Task: estimate the BEEF-vdW result for CSi₃ (Pmmn).
Answer: volume of the conventional unit cell 119.8 Å³ and number of atoms in the cell 8